Computed values

a Nb$_5$Se$_4$(110) [I4/m] contact to SrMg$_2$Sb$_2$(10$\bar{1}$1) [P$\bar{3}$m1] was studied in r2SCAN+rVV10 with HSE06 band edges (remark: this method failed a lab check: a barrier's change between two metals on one substrate), where its electron barrier equals 0.87 eV and its hole barrier equals 0.43 eV. the 4H-SiC/a-La$_2$Si$_2$O$_7$ interface was studied in r2SCAN with hybrid band edges (remark: a learned potential made the glass; this method failed a lab check: barrier for electrons), where its electron barrier equals 1.74 eV. Within r2SCAN+rVV10 with HSE06 band edges, Pt(001) on Sr-ended SrHfO3(101) (orthorhombic perovskite structure) is found to have an electron barrier of 2.95 eV. Within r2SCAN with hybrid band edges, amorphous Sc0.8Ta0.2O1.7 on GaN (remark: a learned potential made the glass; this method failed a lab check: barrier for electrons) is found to have an electron barrier of 1.664 eV.